{"formula": "triclinic PtC10N2H8Cl2F2", "sg": "P-1", "xc": "r2SCAN+rVV10", "elastic constant C11 [GPa]": 18.0, "elastic constant C12 [GPa]": 7.9, "elastic constant C13 [GPa]": 6.8, "elastic constant C22 [GPa]": 25.1, "elastic constant C23 [GPa]": 16.5, "elastic constant C33 [GPa]": 38.7}
{"formula": "monoclinic KMoO7P2", "sg": "P21/c", "xc": "r2SCAN+U", "elastic constant C46 [GPa]": -0.3}
{"formula": "orthorhombic Sr-Mg-In compound Sr6MgIn5", "sg": "Immm", "xc": "r2SCAN", "elastic constant C11 [GPa]": 60.6, "elastic constant C12 [GPa]": 24.6, "elastic constant C22 [GPa]": 39.1, "elastic constant C23 [GPa]": 24.3, "elastic constant C33 [GPa]": 60.5}
{"formula": "cubic Sr3Ir4Si4 (strontium iridium silicide)", "sg": "I-43m", "xc": "r2SCAN", "elastic constant C11 [GPa]": 226, "elastic constant C12 [GPa]": 85.5, "elastic constant C44 [GPa]": 56.6}